Calculated properties

Crystal & Symmetry & Theory & Result \\
\hline
fluorite-type PtSn2 & Fm-3m & DFT-r2SCAN & unit-cell volume 271.7 Å³; number of atoms in the cell 12 \\
Li2MgCd3Sc2Te8 & C2 & PET-OMat-S (machine-learned potential) & volume of the conventional unit cell (32 atoms) 1119 Å³; volume per atom 34.97 Å³ \\